First-principles data

Compound, Symmetry, Case, Functional, Remark, Result
MnPd6In, "I4mm, #107", -, r²SCAN, -, second-order elastic constant C11 194 GPa; second-order elastic constant C12 140 GPa; second-order elastic constant C13 147 GPa; second-order elastic constant C33 190 GPa; second-order elastic constant C44 80.5 GPa; second-order elastic constant C66 69.2 GPa
Hf2InC MAX phase, -, spin-orbit: if heavy, "Ziman's formula (on r2SCAN's electron-phonon coupling, with PBEsol's spin-orbit correction)", -, (1/ρ)(dρ/dT) of the phonon-limited resistivity at 300 K in r2SCAN with any SOC correction 0.385 % per K
Hf3Te2(001)/CuGaS2(101) stack, -, -, r2SCAN+rVV10 with HSE06 band edges, this method failed a lab check: a barrier's change between two metals on one substrate, barrier height ΦBn 0.75 eV; barrier height ΦBp 1.44 eV
Hg3SSe2, "P3m1, #156", +2% uniaxial strain along [0001], GGA-PBEsol, -, atomic volume 28 Å^3/atom